DFT results

I₂OSr₂ (space group Ibam, no. 72), +2% biaxial strain in the (100) plane | r2SCAN meta-GGA | minimum optical phonon frequency ω_min at the Γ point (imaginary modes negative): 44.93 cm⁻¹ | direction-averaged optical dielectric constant: 3.647 | long-wavelength index of refraction (isotropic average): 1.910
MgNa₆S₄ (space group P6₃mc, no. 186), N incorporated on the S sublattice, site 2b at 1/3 2/3 0.06 | r2SCAN with HSE06 band edges | emission FWHM at room temperature for hole capture in charge state -1: 0.51 eV
CuHfPdTi (space group P4mm, no. 99) | r2SCAN meta-GGA | density of states at the Fermi energy including spin-orbit interaction: 0.53 per eV per atom
Pd₂PtYb (space group P4/mmm, no. 123), +1.6% biaxial strain in the (001) plane | DFT (PBEsol) | DOS within ~0.2 eV of EF: 0.913 states/eV per atom | average Fermi velocity: 3.472 10⁵ m/s | energy relative to the unstrained structure: 3.300 meV atom⁻¹ | avg. in-plane stress (+ = tension): 2.169 GPa
CrLaO₆Te (space group P3̄1c, no. 163), temperature: 300 | HSE06 hybrid DFT | four-phonon scattering fraction for heat-carrying phonons at room temperature (BTE, HSE06): 4.9 % | phonon MFP at 50% of cumulative κL at room temperature from the HSE06 Boltzmann transport equation: 25.6 nm
As₆Rh₇Y₄ (space group Im3̄m, no. 229) | r2SCAN meta-GGA | absorptive part of the interband relative permittivity at 0.5 eV: 36 | absorptive part of the interband relative permittivity at 0.75 eV: 40 | absorptive part of the interband relative permittivity at 1 eV: 36 | absorptive part of the interband relative permittivity at 1.25 eV: 28 | absorptive part of the interband relative permittivity at 1.5 eV: 22 | absorptive part of the interband relative permittivity at 2 eV: 21
BaBr₆CdK₂ (space group R3, no. 146) | r2SCAN+rVV10 shifted to the HSE06 gap | RI (long-wavelength limit): 1.74 | clamped-ion dielectric permittivity ε(∞): 3.01 | refractive index n (λ = 589 nm): 1.77 | long-wavelength birefringence: 0.012 | 589 nm birefringence: 0.012 | Abbe no.: 29
GeNb₂V₃ (space group P6₃/mmc, no. 194) | r2SCAN meta-GGA | absorptive part of the interband relative permittivity at 3 eV: 17 | absorptive part of the interband relative permittivity at 5 eV: 12
C₂Ga₂MnTa₃ (space group P3m1, no. 156) | r2SCAN meta-GGA | DOS at the Fermi level: 0.35 per eV per atom
AlAu₄LaSc₂ (space group R3̄m, no. 166) | r2SCAN meta-GGA | energy width ΔE of the hyperbolic window: 0.00 eV | mean interband ε″ (800–2500 nm): 49
Cs2EuMgSb2 (space group P-4m2) | r2SCAN+rVV10 shifted to the HSE06 gap | real part of the refractive index at 589 nm with the electric field perpendicular to c: 2.96 | refractive index along the c axis at 589 nm: 2.77
As₂O₈Zn₃ (space group P2₁/c, no. 14) | r2SCAN meta-GGA | upper limit of the phonon spectrum: 911 cm⁻¹ | frequency of the highest longitudinal optical (LO) mode at the Γ point: 911 cm⁻¹ | phonon band centre: 378 cm⁻¹ | first-moment Debye temperature: 726 K | maximum phonon gap: 209 cm⁻¹ | zero-point energy (ZPE): 70.4 meV atom⁻¹
CaP (space group P-62m), S on P's site, site 4h at 1/3 2/3 0.2, in the growth that favours it most | r2SCAN with HSE06 band edges (remark: further charges may be stable) | defect formation energy at the valence band maximum (q = +1): 1.48 eV | defect formation energy at the valence band maximum (q = 0): 1.31 eV | defect formation energy at the valence band maximum (q = -1): 1.45 eV
AlCsS₂ (space group C2/c, no. 15) | r2SCAN+rVV10 | V/N: 30.1 Å3/atom
S₆SnTiZr (space group P3m1, no. 156), -1% uniaxial strain along [11-20] | TPSSh | theoretical smallest valence-to-conduction band gap at the same k-point: 1.190 eV
Nb₂O₉Sr₄ (space group P6₃/m, no. 176) | r2SCAN meta-GGA | ΔEf: -3.18 eV per atom
Ag₂AsAuS₄ (space group I4̄, no. 82), n-type carriers | HSE06+SOC | S (300 K, doping 1e+18 cm⁻³): -245 uV/K | S (300 K, doping 1e+19 cm⁻³): -90 uV/K | S (300 K, doping 1e+20 cm⁻³): -28 uV/K
orthorhombic Al₂O₁₂W₃ | r2SCAN+D4 (remark: the highest polar mode's) | νTO(Γ): 1062 cm⁻¹
Ag₅Al₄Cu (space group Pm, no. 6) | r2SCAN meta-GGA | DOS within ~0.4 eV of EF: 0.251 states/eV per atom
CaCdCu4O6 (space group Pmm2) | rMS-RPBEl (remark: doubtful: it includes the strain energy of another functional's geometry) | ΔEf: -0.86 eV per atom
Ba3Te4O11 (space group P-1), (001) surface, ending in O (out of BaO3) over Te, BaO2 (out of BaO3) and O, from the bulk band edges | r2SCAN meta-GGA | E_vac − E_CBM: 1.52 eV
AuIn5Te8 (space group P-42m), temperature: 300 | r2SCAN+rVV10 | LTC in the direction of easiest heat flow at room temperature from the phonon Boltzmann equation at the r2SCAN level: 0.89 W m-1 K-1 | average LTC at room temperature excluding isotope scattering, from r2SCAN Boltzmann transport calculations: 0.74 W m-1 K-1 | four-phonon (4ph) share of scattering among the phonons responsible for heat transport at room temperature from the Peierls–Boltzmann equation in r2SCAN: 21.9 % | phonon MFP at 50% of cumulative κL at room temperature from the Boltzmann transport equation with r2SCAN: 9.3 nm | r2SCAN phonon thermal conductivity in the a direction at room temperature from Boltzmann transport theory: 0.89 W m-1 K-1 | r2SCAN lattice thermal conductivity κL in the b direction at room temperature from the phonon Boltzmann equation: 0.89 W m-1 K-1
FeO₄V (space group I4̄m2, no. 119), Cl incorporated on the O sublattice, 1 in 16 | HSE06 hybrid DFT | theoretical largest energy gap near the Fermi level: 1.720 eV | theoretical HOMO-LUMO energy gap ΔEHL: 0.866 eV | total spin magnetic moment of the cell: 0.999 μ_B | max. atomic spin moment ms: 4.104 μ_B [measured: undoped FeO4V (P-1): optical gap = 2.1 eV]
hexagonal BaCl₂ | HSE06 hybrid DFT | clamped-ion dielectric permittivity ε(∞): 3.07 | refractive index: 1.75 | linear birefringence: 0.020 | reflectance in the transparent region below the gap: 0.075 | high-frequency polarizability α∞: 8.42 Å³ per formula unit [measured: BaCl2 (α, Pnma): refractive index = 1.73 (at 589 nm)]